DFT results

At the r2SCAN level, BaAg₂SnGe (P4/nmm, No. 129) shows a number of electrons in occupied 5p states per Ba atom of 6.0, an occupied Ba 5p band center relative to the Fermi level of -13.50 eV, a number of electrons in occupied 4d states per Ag atom of 9.8, an occupied Ag 4d band center relative to the Fermi level of -4.98 eV, a number of electrons in occupied 5s states per Sn atom of 1.6 and an occupied Sn 5s band center relative to the Fermi level of -7.07 eV. At the r2SCAN level, In3Al2Sb5 (I-4m2) shows a frequency of the lowest Γ-point optical mode (negative values denote imaginary frequencies) of 37.49 cm⁻¹, a lattice thermal conductivity (κxx + κyy + κzz)/3 at room temperature of 11.51 W/mK, a κ_lat ⊥ c at room temperature of 13.44 W/mK and a directionally averaged lattice thermal conductivity at room temperature without isotope scattering of 11.61 W/mK. At the r2SCAN level, BaRhPd₂Ga₄ (R-3m, No. 166) shows an average volume of barium atoms by Bader partitioning of 29.2 Å^3, an average volume of rhodium atoms by Bader partitioning of 16.7 Å^3, an average volume of palladium atoms by Bader partitioning of 20.8 Å^3 and an average volume of gallium atoms by Bader partitioning of 16.8 Å^3. According to r²SCAN+rVV10 shifted to the HSE06 gap, InSb₂S₄I (C2/m, No. 12) has a principal refractive index at 589 nm (axis inclined 22° to c) of 3.56, a refractive index for 589 nm light polarised parallel to the b-axis of 3.86 and a n (λ = 589 nm, E at 47° to a) of 3.95.